crystal  symmetry  method  remark  Curie Weiss temperature [K]
LiGdCr$_{2}$O$_{8}$  I$\bar{4}$m2  r²SCAN  -  -0.063
Ba3Fe3Se7  P63mc  r²SCAN  With all its spins parallel, the crystal lies 246 meV per spin above this order in r2SCAN+rVV10, which is far more than in the model. So its spins don't follow the model, and none of these values can be relied on  -516
CuO (copper monoxide)  I4/m  r²SCAN  -  -207
C$_{5}$H$_{12}$MnN$_{2}$O$_{9}$  P$\bar{1}$  r²SCAN+U+rVV10  -  -0.76
LiTl2VCl6  C2/m  r²SCAN+U+rVV10  -  -8.1
LaGaIrO$_{6}$  P$\bar{3}$1c  r²SCAN  -  -226
C$_{24}$H$_{26}$Cl$_{2}$CoN$_{4}$O$_{16}$  P$\bar{1}$  r²SCAN+rVV10  -  1.3
Mg$_{5}$MnSb$_{4}$  P3m1  r²SCAN  -  -441
Ba$_{3}$Ir$_{2}$O$_{7}$  I4/mmm  r²SCAN  -  149
CuMgPtO$_{4}$  Imma  r²SCAN+U  -  -57
HgMn$_{5}$Br$_{12}$  C2/m  r²SCAN+U+rVV10  -  8.8
La$_{3}$Fe$_{2}$Cu$_{2}$Si$_{4}$  Immm  r²SCAN  -  -612
Gd$_{2}$H$_{2}$ICl$_{3}$  P3m1  r²SCAN+rVV10  -  -19
Ti3NiPd2  Cmmm  r²SCAN  -  233
Ba3SrIr2O9  P-3m1  r²SCAN  -  553
K$_{3}$MnCl$_{6}$  P2$_{1}$/c  r²SCAN+U+rVV10  -  0.85
LiTl2MnCl6  P-3m1  r²SCAN  -  231
Ba$_{3}$Cr$_{2}$O$_{6}$  R$\bar{3}$c  r²SCAN  -  -263
Al2CrS4  I-4  r²SCAN  -  -6.2
CrVSe$_{4}$  P$\bar{6}$m2  r²SCAN  -  -417
Co3NbO8  Cc  r²SCAN+U  -  -12
C₆H₁₀BaNiO₁₁  Cc  r²SCAN+U+rVV10  -  -0.22
Ba2Cu3O4F2  I4/mmm  r²SCAN  -  -150
EuMn2As2  P-3m1  r²SCAN+U  -  -659